DFT results

BaZnSb2 (P4/nmm), under biaxial strain of +0.8% in the (001) plane
functional: r²SCAN+SOC
volume: 30.7 A^3/atom

Cr4BC (P4/mbm)
functional: PBEsol
volume: 8.9 A^3/atom

InAl3N2As2 (P3m1)
functional: HSE06
volume: 17.5 A^3/atom

HfZr4Zn5 (P4/mmm), uniaxially strained by +0.8% along [100]
functional: PET-OMat-S (machine-learned potential)
volume: 18.5 A^3/atom